With r²SCAN, we obtain for Hf3Zr3GeSb2 (space group P-62m) a modulus of rigidity of 67.9 GPa, a Young's modulus E of 173 GPa, a Poisson's ratio σ of 0.27, a D_calc of 9.71 g/cc, a bulk modulus of 128 GPa and an elastic anisotropy (universal index) of 0.04. Calculations on Sc5Bi4Te (space group I4/m) with r²SCAN+rVV10 yield a modulus of rigidity of 39.4 GPa, a Young's modulus E of 98.7 GPa, a Poisson's ratio σ of 0.25, a D_calc of 7.46 g/cc, a bulk modulus of 66.8 GPa and an elastic anisotropy (universal index) of 0.97. Calculations on Hf3TiO8 (space group P-1) with r²SCAN yield a modulus of rigidity of 87.6 GPa, a Young's modulus E of 228 GPa, a Poisson's ratio σ of 0.30, a D_calc of 8.84 g/cc, a bulk modulus of 178 GPa and an elastic anisotropy (universal index) of 1.0. Calculations on CuInGa4Te8 (space group P-42m) with r²SCAN+rVV10 yield a modulus of rigidity of 20.8 GPa, a Young's modulus E of 52.7 GPa, a Poisson's ratio σ of 0.27, a D_calc of 5.74 g/cc, a bulk modulus of 37.5 GPa and an elastic anisotropy (universal index) of 0.92. Calculations on AgRhSe2 (space group P63/mmc) with r²SCAN yield a modulus of rigidity of 18.3 GPa, a Young's modulus E of 51.2 GPa, a Poisson's ratio σ of 0.39, a D_calc of 6.86 g/cc, a bulk modulus of 76.3 GPa and an elastic anisotropy (universal index) of 8.5. Calculations on Sr2ScInTe5 (space group Cmc2_1) with r²SCAN+rVV10 yield a modulus of rigidity of 18.9 GPa, a Young's modulus E of 48.2 GPa, a Poisson's ratio σ of 0.28, a D_calc of 5.46 g/cc, a bulk modulus of 35.6 GPa and an elastic anisotropy (universal index) of 0.31. With r²SCAN+rVV10, we obtain for Sb10Se3 (space group R-3m) a modulus of rigidity of 24 GPa and a Young's modulus E of 60 GPa. With r²SCAN+rVV10, we obtain for Na2GeSe3 (space group P2_1/c) a modulus of rigidity of 10.2 GPa, a Young's modulus E of 26.1 GPa, a Poisson's ratio σ of 0.28, a D_calc of 3.80 g/cc, a bulk modulus of 19.5 GPa and an elastic anisotropy (universal index) of 0.99. Experimentally, Na2GeSe3 (monoclinic, second modification) has a density of 3.76 g/cm³ (directly measured).